SrTiO3 (Amm2) by PET-MAD-S 1.6 (machine-learned potential) => cell volume V 119.4 Å³, number of formula units Z 2, volume per atom 11.94 Å³
HgRb4P2 (R-3m) by rev-vdW-DF2 => cell volume (hexagonal axes) 840.2 Å³, number of atoms in the cell 21
body-centered cubic Ru by DFT (PBE) => volume of the conventional unit cell (2 atoms) 28.45 Å³, volume per atom 14.23 Å³
RhIr2Ru3Mo2 (Amm2) by HSE06 hybrid DFT => unit cell volume (Z = 2) 221.2 Å³
B3N2As (Imm2) by MACE-MPA-0 (machine-learned potential) (remark: doubtful: it relaxed to a cell whose proportions differ from the given one's by over 8%) => volume of the unit cell 100.7 Å³, number of atoms in the cell 12
In5Hf (Cmmm) by HSE06 hybrid DFT => unit cell volume 284.2 Å³, number of atoms in the cell 12
InGa5BSb7 (R3m) by DFT-LDA => unit cell volume (hexagonal axes, 42 atoms) 1139 Å³
Bi7Mg8Gd2 (R-3m) by r2SCAN+rVV10 => unit cell volume (hexagonal axes) 1455 Å³, number of formula units Z 3